PET-OMat-S (machine-learned potential) run on trigonal Ga3AuSc2 (P3m1, #156) finished: cell volume V = 112.0 Å³, number of formula units Z = 1
r²SCAN run on orthorhombic NiFe3 (Cmmm, #65) finished: cell volume V = 91.92 Å³, number of formula units Z = 2
r²SCAN run on KNaCaLu4O8 (P21/m) finished: cell volume V = 460.8 Å³, number of atoms in the cell = 30
PW91 run on trigonal Ni2NBr (P3m1, #156) finished: cell volume V (Z = 1) = 58.56 Å³
SevenNet-0+D3(BJ) (machine-learned potential) run on orthorhombic NbTaSbO7F (Amm2, #38) finished: cell volume V = 272.0 Å³, number of atoms in the cell = 22
r²SCAN run on tetragonal Al4Co3Ni (P4/mmm, #123) finished: cell volume V (8 atoms) = 90.87 Å³
PBEsol run on rhombohedral GaScN2 (R-3m, #166) finished: cell volume V (hexagonal axes) = 246.7 Å³, number of formula units Z = 6
HSE06 run on tetragonal Zn2ZrY (P4/mmm, #123) finished: cell volume V = 82.27 Å³, number of formula units Z = 1, volume per atom = 20.57 Å³